Calculated properties

1. Ac2Fe2Ge2C (space group C2/m): r2SCAN meta-GGA distance between the nearest iron and carbon atoms 1.83 Å, distance between the nearest iron and germanium atoms 2.43 Å, distance between the nearest actinium and carbon atoms 2.85 Å
2. Ag2CdI4 (space group I-42m, No. 121): r2SCAN+rVV10 distance between the nearest cadmium and iodine atoms 2.81 Å, distance between the nearest silver and iodine atoms 2.82 Å
3. Ag5PTe6 (space group C2/m, No. 12): r2SCAN+rVV10 distance between the nearest silver and tellurium atoms 2.79 Å, distance between the nearest phosphorus and tellurium atoms 2.80 Å
4. C16H8Cl2N2O2S2 (space group P-1, No. 2): r2SCAN+rVV10 distance between the nearest carbon and sulfur atoms 1.75 Å